{"formula": "C12H11NO3", "sg": "P-1, #2", "xc": "r2SCAN+rVV10", "elastic tensor component C24 [GPa]": 3.9, "elastic tensor component C25 [GPa]": 5.9, "elastic tensor component C26 [GPa]": 0.1, "elastic tensor component C34 [GPa]": 4.1, "elastic tensor component C35 [GPa]": -0.7, "elastic tensor component C36 [GPa]": 1.0}
{"formula": "TlSnCl3", "sg": "Cmcm, #63", "xc": "r2SCAN+rVV10", "energy above the ground-state hull [meV per atom]": 33, "cohesion energy [eV per atom]": 3.15, "ρ_calc [g cm⁻³]": 4.92, "formation energy with SOC [eV per atom]": -1.159}
{"formula": "CoGaIO6", "sg": "P-31c, #163", "xc": "r2SCAN", "minimum iodine–oxygen bond distance d_min [Å]": 1.89, "minimum gallium–oxygen bond distance d_min [Å]": 1.97, "minimum cobalt–oxygen bond distance d_min [Å]": 2.13}
{"formula": "TiMoCSi", "sg": "Pmm2, #25", "xc": "PBEsol", "near-Fermi-level density of states (DOS, window half-width ≈ 0.2 eV) [states/eV per atom]": 0.577, "polycrystalline shear modulus in the Voigt-Reuss-Hill approximation [GPa]": 79.97, "Young's modulus (Voigt–Reuss–Hill average) [GPa]": 210.3, "isotropic Poisson ratio (VRH)": 0.315, "longitudinal sound velocity vl (polycrystalline) [km s⁻¹]": 7.102, "transverse elastic wave velocity in the polycrystal [km s⁻¹]": 3.693}
{"formula": "Ba2CuOsO6", "sg": "I4/mmm, #139", "case": "recoil-free γ-ray resonance absorption by osmium-189", "xc": "r2SCAN", "isomer shift δ at the Os site referred to the iridium-189 source [mm/s]": -0.85}
{"formula": "Sc3C2", "sg": "R-3c, #167", "xc": "r2SCAN", "principal EFG component Vzz at the Sc site [×10²¹ V/m²]": 6.80, "electric field gradient asymmetry η at the scandium nucleus": 0.52, "Sc quadrupolar coupling magnitude [MHz]": 36.2, "max. NQR freq. (Sc) [MHz]": 7.53, "principal EFG component Vzz at the C site [×10²¹ V/m²]": 0.32, "electric field gradient asymmetry η at the carbon nucleus": 0.00}
{"formula": "CuInS2(101) on top of SiO2(110) (I-42d)", "xc": "r2SCAN+rVV10 with HSE06 band edges", "valence-band offset (film minus the substrate) [eV]": 3.40, "conduction-band offset (film minus the substrate) [eV]": -3.24}
{"formula": "CaScHg2", "sg": "Fm-3m, #225", "xc": "r2SCAN, from the Fermi surface", "average plasma frequency ωp [eV]": 5.33}
{"formula": "BaCaMgSbP", "sg": "Cmc2_1, #36", "case": "substitutional Li on the Ca site, in the growth that favours it most", "xc": "r2SCAN+rVV10 with HSE06 band edges", "remark": "further charges may be stable", "charge-state 0 formation energy (EF at the VB maximum) [eV]": 1.88, "charge-state -1 formation energy (EF at the VB maximum) [eV]": 1.97}
{"formula": "NaAg2NiCl6", "sg": "P1", "xc": "r2SCAN+U", "energy above the ground-state hull [meV per atom]": 40, "ρ_calc [g cm⁻³]": 3.78}
{"formula": "Sr2ZrTiO6", "sg": "C2/m, #12", "xc": "SevenNet-0 (machine-learned potential)", "polycrystalline shear modulus in the Voigt-Reuss-Hill approximation [GPa]": 70.27, "Young's modulus (Voigt–Reuss–Hill average) [GPa]": 183.5, "isotropic Poisson ratio (VRH)": 0.306, "longitudinal sound velocity vl (polycrystalline) [km s⁻¹]": 7.002, "transverse elastic wave velocity in the polycrystal [km s⁻¹]": 3.705, "Debye temperature (elastic) [K]": 520.3}
{"formula": "Mg10Zn3Ga3", "sg": "P-62m, #189", "xc": "r2SCAN", "real part of the dielectric function at 633 nm": -30, "imaginary part of the dielectric constant at a wavelength of 633 nm": 24}
{"formula": "La2MnRh3Ge4", "sg": "P-4m2, #115", "xc": "r2SCAN", "ρλ product along the least favorable axis [×10⁻¹⁶ Ω m²]": 29.9}
{"formula": "Cu2O", "case": "N_i diffusion, cuprite, 1+ charge state, unpaired electrons: 2", "xc": "r2SCAN", "remark": "this method missed its lab check", "energy barrier for migration in three dimensions [eV]": 1.11}
{"formula": "Ti2Fe2Co2AlGa", "sg": "P-4m2, #115", "xc": "MACE-MPA-0 (machine-learned potential)", "lowest ω_opt(Γ) (< 0 if imaginary) [cm-1]": 174.6}
{"formula": "TaMoN", "sg": "P4/nmm", "case": "at 300 K", "xc": "r2SCAN", "remark": "metallic, and in good metals electrons carry most of the heat; the lattice part leaves out scattering by electrons, so may be too high", "electron thermal conductivity at room temperature via the Wiedemann–Franz relation (PBEsol including spin–orbit interaction) [W/(m K)]": 63, "phononic part of the thermal conductivity for heat flow along the crystallographic a axis [W/(m K)]": 53, "lattice contribution to the b-axis thermal conductivity [W/(m K)]": 53, "phonon thermal conductivity parallel to c [W/(m K)]": 20}